DFT results

Formula	Space group	System	Theory	Remark	Result
Na$_{2}$Ca$_{3}$Si$_{6}$O$_{16}$	#2	O-site F, Wyckoff 2i, x = 0.12, y = 0.74, z = 0.86, growth conditions giving the defect its lowest formation energy	r2SCAN with HSE06 band edges	-	defect formation energy of the +1 charge state for E$_{F}$ at the valence band edge -2.61 eV; defect formation energy of the 0 charge state for E$_{F}$ at the valence band edge 2.19 eV; defect formation energy of the -1 charge state for E$_{F}$ at the valence band edge 5.85 eV
Y$_{4}$Zr$_{3}$O$_{12}$ (yttrium zirconium oxide)	#2	Y vacancy defect, Wyckoff 2i, x = 0.3, y = 0.13, z = 0.61, growth conditions giving the defect its lowest formation energy	r2SCAN with HSE06 band edges	further charges may be stable	defect formation energy of the -3 charge state for E$_{F}$ at the valence band edge 10.65 eV
Be2SnGeAs4	I-4	O on As's site, in the growth that favours it most	r2SCAN with HSE06 band edges	-	defect formation energy of the +1 charge state for E$_{F}$ at the valence band edge 3.52 eV; defect formation energy of the 0 charge state for E$_{F}$ at the valence band edge 3.61 eV; defect formation energy of the -1 charge state for E$_{F}$ at the valence band edge 3.94 eV; defect formation energy of the -2 charge state for E$_{F}$ at the valence band edge 4.99 eV; defect formation energy of the -3 charge state for E$_{F}$ at the valence band edge 6.32 eV
Sr$_{4}$Se$_{3}$S	#166	Sr-site Cr, 6c site (0, 0, 0.13), most favorable growth conditions for this defect	r2SCAN+rVV10 with HSE06 band edges	-	defect formation energy of the +1 charge state for E$_{F}$ at the valence band edge 0.13 eV; defect formation energy of the 0 charge state for E$_{F}$ at the valence band edge 1.48 eV; defect formation energy of the -1 charge state for E$_{F}$ at the valence band edge 3.79 eV
Al$_{2}$CS	#115	Al vacancy defect, defect formation energy minimized over growth conditions	r2SCAN with HSE06 band edges	further charges may be stable	defect formation energy of the +3 charge state for E$_{F}$ at the valence band edge 3.17 eV; defect formation energy of the +2 charge state for E$_{F}$ at the valence band edge 3.20 eV; defect formation energy of the +1 charge state for E$_{F}$ at the valence band edge 3.54 eV; defect formation energy of the -1 charge state for E$_{F}$ at the valence band edge 5.79 eV
Zn$_{2}$TaN$_{3}$ (zinc tantalum nitride)	#36	N vacancy defect, 8b (0.16, 0.17, 0.38), μ$_{i}$ set by the competing phases the host would decompose into	r2SCAN with HSE06 band edges	-	defect formation energy of the +3 charge state for E$_{F}$ at the valence band edge -0.60 eV; defect formation energy of the +2 charge state for E$_{F}$ at the valence band edge -0.42 eV; defect formation energy of the +1 charge state for E$_{F}$ at the valence band edge 0.32 eV; defect formation energy of the 0 charge state for E$_{F}$ at the valence band edge 2.81 eV; defect formation energy of the -1 charge state for E$_{F}$ at the valence band edge 5.76 eV; defect formation energy of the -2 charge state for E$_{F}$ at the valence band edge 9.05 eV
NaTa$_{3}$O$_{8}$ (sodium tantalum oxide)	#72	Na-on-Ta antisite, Wyckoff 8j, (x, y, z) = (0.24, 0.26, 0), defect E$_{f}$ minimized over growth conditions	r2SCAN with HSE06 band edges	-	defect formation energy of the +3 charge state for E$_{F}$ at the valence band edge 2.16 eV; defect formation energy of the +1 charge state for E$_{F}$ at the valence band edge 4.83 eV; defect formation energy of the 0 charge state for E$_{F}$ at the valence band edge 6.19 eV; defect formation energy of the -1 charge state for E$_{F}$ at the valence band edge 7.96 eV; defect formation energy of the -3 charge state for E$_{F}$ at the valence band edge 12.16 eV
KNa$_{2}$P$_{3}$O$_{9}$	#2	interstitial Na, defect formation energy minimized over growth conditions	r2SCAN with HSE06 band edges	-	defect formation energy of the +1 charge state for E$_{F}$ at the valence band edge -2.68 eV
CdZn$_{4}$Te$_{4}$Se	#44	Te-site N, 4d site at (0, 0.3, 0.28), at the chemical potential limit giving the lowest defect formation energy	r2SCAN+rVV10 with HSE06 band edges	-	defect formation energy of the 0 charge state for E$_{F}$ at the valence band edge 2.79 eV; defect formation energy of the -1 charge state for E$_{F}$ at the valence band edge 2.84 eV
rocksalt CaS	#225	interstitial S, defect formation energy minimized over growth conditions	r2SCAN with HSE06 band edges	-	defect formation energy of the +2 charge state for E$_{F}$ at the valence band edge 1.76 eV; defect formation energy of the +1 charge state for E$_{F}$ at the valence band edge 1.65 eV; defect formation energy of the 0 charge state for E$_{F}$ at the valence band edge 2.11 eV; defect formation energy of the -1 charge state for E$_{F}$ at the valence band edge 5.99 eV; defect formation energy of the -2 charge state for E$_{F}$ at the valence band edge 9.08 eV
BiIn$_{2}$GaS$_{6}$ (bismuth indium gallium sulfide)	#11	S-site N, crystallographic site 2e at (0.46, 0.25, 0.73), synthesis conditions most favoring the defect	r2SCAN+rVV10 with HSE06 band edges	further charges may be stable	defect formation energy of the +3 charge state for E$_{F}$ at the valence band edge 1.82 eV; defect formation energy of the +1 charge state for E$_{F}$ at the valence band edge 2.90 eV; defect formation energy of the -1 charge state for E$_{F}$ at the valence band edge 3.81 eV
Zn$_{2}$Sn$_{2}$As$_{3}$N	#5	Sn-site Al, μ$_{i}$ fixed by the host's decomposition phases	r2SCAN with HSE06 band edges	-	defect formation energy of the 0 charge state for E$_{F}$ at the valence band edge 2.40 eV; defect formation energy of the -1 charge state for E$_{F}$ at the valence band edge 2.41 eV
CsRb2CdH5	I4/mcm	H vacancy, site 4c at 0 0 0, in equilibrium with the phases into which the crystal would decompose	r2SCAN with HSE06 band edges	further charges may be stable	defect formation energy of the +1 charge state for E$_{F}$ at the valence band edge -1.85 eV; defect formation energy of the 0 charge state for E$_{F}$ at the valence band edge 0.71 eV; defect formation energy of the -1 charge state for E$_{F}$ at the valence band edge 4.62 eV
Ag$_{2}$BeGeSe$_{4}$	#82	Ge-on-Se antisite, defect formation energy minimized over growth conditions	r2SCAN with HSE06 band edges	-	defect formation energy of the +3 charge state for E$_{F}$ at the valence band edge 2.28 eV; defect formation energy of the +2 charge state for E$_{F}$ at the valence band edge 1.61 eV; defect formation energy of the 0 charge state for E$_{F}$ at the valence band edge 1.96 eV; defect formation energy of the -1 charge state for E$_{F}$ at the valence band edge 3.10 eV; defect formation energy of the -2 charge state for E$_{F}$ at the valence band edge 4.99 eV
Zn2SnO4	Cmmm	Al on Zn's site, in the growth that favours it most	r2SCAN with HSE06 band edges	further charges may be stable	defect formation energy of the +1 charge state for E$_{F}$ at the valence band edge -2.09 eV
ErMoO$_{4}$Cl	#12	O-site F, Wyckoff 8j, (x, y, z) = (0.2, 0.31, 0.15), defect E$_{f}$ minimized over growth conditions	r2SCAN with HSE06 band edges	-	defect formation energy of the +1 charge state for E$_{F}$ at the valence band edge -1.06 eV; defect formation energy of the 0 charge state for E$_{F}$ at the valence band edge 1.58 eV